DFT results

K₂Pb(SO₄)₂ (R-3m, rhombohedral), Hᵢ
functional: DD-RSH-CAM
transition level ε(−/+) measured from the VBM: 5.59 eV
transition level ε(−/+) measured down from the CBM: 2.52 eV

ordered ZnSn₀.₅Si₀.₅N₂ (Pmn2₁, orthorhombic), V_Zn
functional: DD-RSH-CAM
remark: further charges may be stable
transition level ε(−/+) measured from the VBM: 0.88 eV
transition level ε(−/+) measured down from the CBM: 2.12 eV
transition level ε(2−/−) measured from the VBM: 1.75 eV
transition level ε(2−/−) measured down from the CBM: 1.26 eV

ordered Mg₀.₅Zn₀.₅Se (Pna2₁, orthorhombic), Seᵢ
functional: r2SCAN+rVV10 with HSE06 band edges
transition level ε(+/2+) measured from the VBM: 0.11 eV
transition level ε(+/2+) measured down from the CBM: 3.02 eV
transition level ε(0/+) measured from the VBM: 0.59 eV
transition level ε(0/+) measured down from the CBM: 2.53 eV
transition level ε(2−/0) measured from the VBM: 2.67 eV
transition level ε(2−/0) measured down from the CBM: 0.46 eV

Ag2GeTe2S (Cmc21), Al on Ge's site
functional: HSE06
transition level ε(−/0) measured from the VBM: 0.05 eV
transition level ε(−/0) measured down from the CBM: 0.63 eV

weberite-type La3TaO7 (Cmcm), O vacancy, site 16h at 0.12 0.32 0.53
functional: DD-RSH-CAM
remark: By its imaginary polar vibration the perfect crystal would distort at 0 K, and these numbers are for the undistorted form
transition level ε(+/2+) measured from the VBM: 4.94 eV
transition level ε(+/2+) measured down from the CBM: 1.21 eV
transition level ε(2−/−) measured from the VBM: 5.89 eV
transition level ε(2−/−) measured down from the CBM: 0.26 eV

ordered Cd₀.₁₂₅Zn₀.₈₇₅Se (F-43m, cubic), Pr_Cd
functional: HSE06
remark: further charges may be stable; 4f levels left out
transition level ε(0/+) measured from the VBM: 2.19 eV
transition level ε(0/+) measured down from the CBM: 0.02 eV

α-quartz SiO₂ (P3₂21, trigonal), Mg_Si-Sn_Si complex
functional: PBE0
remark: the host may rearrange around Mg_Si–Sn_Si(+2); the host may rearrange around Mg_Si–Sn_Si(0)
transition level ε(0/2+) measured from the VBM: 0.62 eV

Li2CN2 (I4/mmm), Zn on Li's site
functional: HSE06
transition level ε(−/+) measured from the VBM: 3.69 eV
transition level ε(−/+) measured down from the CBM: 1.20 eV

AgAsTeO₆ (P-31c, trigonal), Fe_Te
functional: r2SCAN with HSE06 band edges
remark: further charges may be stable
transition level ε(−/0) measured from the VBM: 0.09 eV
transition level ε(−/0) measured down from the CBM: 2.02 eV

RbGaCr₂O₈ (C2/m, monoclinic), V_O
functional: HSE06
remark: further charges may be stable
transition level ε(+/2+) measured from the VBM: 1.81 eV
transition level ε(+/2+) measured down from the CBM: 1.95 eV
transition level ε(0/+) measured from the VBM: 3.70 eV
transition level ε(0/+) measured down from the CBM: 0.07 eV

Li₃TlTiS₄ (P-43m, cubic), Ti_Li
functional: DD-RSH-CAM
transition level ε(2+/3+) measured from the VBM: 0.09 eV
transition level ε(2+/3+) measured down from the CBM: 4.51 eV
transition level ε(+/2+) measured from the VBM: 1.60 eV
transition level ε(+/2+) measured down from the CBM: 3.00 eV
transition level ε(0/+) measured from the VBM: 2.66 eV
transition level ε(0/+) measured down from the CBM: 1.94 eV

Ba₂BiInS₅ (Cmc2₁, orthorhombic), Bi_In
functional: r2SCAN+rVV10 with HSE06 band edges
remark: further charges may be stable
transition level ε(0/+) measured from the VBM: 0.31 eV
transition level ε(0/+) measured down from the CBM: 1.96 eV

wurtzite BeTe (P6₃mc, hexagonal), Ga_Be
functional: r2SCAN with HSE06 band edges
transition level ε(0/+) measured from the VBM: 1.94 eV
transition level ε(0/+) measured down from the CBM: 0.98 eV
transition level ε(−/0) measured from the VBM: 1.94 eV
transition level ε(−/0) measured down from the CBM: 0.98 eV

8H-SiC, Hᵢ
functional: HSE06
transition level ε(−/+) measured from the VBM: 1.79 eV
transition level ε(−/+) measured down from the CBM: 0.86 eV

Li₂(OH)I (Pnma, orthorhombic), V_I
functional: DD-RSH-CAM
transition level ε(0/+) measured from the VBM: 5.27 eV
transition level ε(0/+) measured down from the CBM: 2.07 eV
transition level ε(−/0) measured from the VBM: 6.25 eV
transition level ε(−/0) measured down from the CBM: 1.08 eV

monoclinic HfO₂, S_O-Fᵢ complex
functional: PBE0
remark: S_O–F_i(+3) can rearrange into a lower defect; S_O–F_i can rearrange into a lower defect; the host may rearrange around S_O–F_i(+3)
transition level ε(2+/3+) measured from the VBM: 1.89 eV